{"compound": "VRuO4", "space_group": "P21", "method": "DFT-r2SCAN", "bulk modulus B [GPa]": 224}